Calculated properties

Compound; Symmetry; Method; Y 4d projected DOS at the Fermi level (states/eV per Y atom); Au 5d projected DOS at the Fermi level (states/eV per Au atom); Ga 4s projected DOS at the Fermi level (states/eV per Ga atom); Ga 4p projected DOS at the Fermi level (states/eV per Ga atom); O 2p projected DOS at the Fermi level (states/eV per O atom)
Y4AuGaO; Cmcm; r2SCAN meta-GGA; 0.15; 0.013; 0.002; 0.090; 0.006